* orthorhombic Cr5 Ir1 V6 (Immm): r2SCAN V-projected spin moment magnitude from a calculation with spin-orbit coupling 1.01 μ_B, Ir-projected spin moment magnitude from a calculation with spin-orbit coupling 0.24 μ_B, total ms (with SOC) 1.99 μB per formula unit
* trigonal Ga4 O9 V2 (P-3c1): r²SCAN+U cell volume per atom 10 Å³/atom
* rhombohedral Mo1 S7 Se1 Ta3 (R3m): r²SCAN+rVV10 dNN(Mo–S) 2.42 Å, dNN(Ta–S) 2.46 Å, dNN(Mo–Se) 2.54 Å
* Si33.33O66.67 glass (at.%), Te at the Si position: HSE06 (remark: this method missed its lab check; a learned potential made the glass; HSE06 spreads holes too much in silica; only 3 of 6 sites gave a value; often inside a band) σ of the vertical level E − EV over sites, q = +1 → +2 0.11 eV
* hexagonal Au1 Sc1 Si1 (P-6m2), n-type carriers: HSE06+SOC Seebeck coefficient S at T = 600 K and doping concentration 1e+18 cm⁻³ -3 μV/K, Seebeck coefficient S at T = 600 K and doping concentration 1e+19 cm⁻³ -4 μV/K, Seebeck coefficient S at T = 600 K and doping concentration 1e+20 cm⁻³ -8 μV/K, Seebeck coefficient S at T = 600 K and doping concentration 1e+21 cm⁻³ -37 μV/K
* tetragonal S2 Se1 Sn4 Te1 (P4mm): LDA lowest q = 0 optical phonon frequency ν_opt (minus sign if imaginary) -60.07 1/cm
* monoclinic Cu2 Ni1 O4 Pb1 (P2/m): PBEsol (remark: not the ground state) calculated energy gap 0.0 eV
* hexagonal Cu2 Mg3 Sr1 (P6/mmm): r2SCAN perceptual lightness L* 91, CIE 1976 a* coordinate -3, b* value 6, C* (CIELAB color) 6